Calculated properties

We ran MACE-MPA-0+D3(BJ) (machine-learned potential) on As2SSe2 [Cm] and found that its volume of the conventional unit cell is 471.3 Å³ and its number of formula units Z is 4.
We ran DFT-PBEsol on TaW [Pm-3m] and found that its volume of the conventional unit cell (2 atoms) is 33.05 Å³ and its volume per atom is 16.53 Å³.
When MgS2Te2Zn3 [Amm2] is calculated with PET-OMAD-S (machine-learned potential), the volume of the conventional unit cell (16 atoms) is 388.8 Å³ and the volume per atom is 24.30 Å³.
We ran DFT (r2SCAN) on GaSn3Ti5 [P6_3/mcm] and found that its volume of the conventional unit cell (Z = 2) is 324.9 Å³.
When wurtzite AlN [P6_3mc] is calculated with MEAM (force field), the volume of the conventional unit cell (4 atoms) is 41.76 Å³.
When PdW6Zn [P4/mmm] is calculated with PET-OMAD-S (machine-learned potential), the volume of the conventional unit cell (Z = 1) is 121.1 Å³.
When CKO3 [R-3c] is calculated with HISS, the volume of the conventional unit cell (hexagonal axes) is 536.3 Å³, the number of atoms in the cell is 30 and the volume per atom is 17.88 Å³.
We ran DFT (r2SCAN) on La4SbTe2S [P2/m] and found that its volume of the conventional unit cell (8 atoms) is 258.8 Å³.
We ran DFT (r2SCAN) on Br2HgI2Li2 [P1] and found that its volume of the conventional unit cell (7 atoms) is 233.3 Å³.
We ran PET-OMat-S (machine-learned potential) on K8ZnHgP2As2 [Pm] and found that its volume of the conventional unit cell is 519.3 Å³, its number of formula units Z is 1 and its volume per atom is 37.10 Å³.
We ran PET-OMAD-S+D3(BJ) (machine-learned potential) on HfS2Se4Sn2 [P3m1] and found that its volume of the conventional unit cell (9 atoms) is 203.8 Å³.
We ran rev-vdW-DF2 on Lu3ScB8 [P6/mmm] and found that its volume of the conventional unit cell (12 atoms) is 129.1 Å³ and its volume per atom is 10.75 Å³.